Computed values

HfO2 [Pca21, No. 29] by PET-OMAD-S+D3(BJ) (machine-learned potential) => unit cell volume (12 atoms) 129.1 Å³
BaZnSiO4 [P63] by r2SCANh => volume of the unit cell 622.9 Å³, number of atoms in the cell 42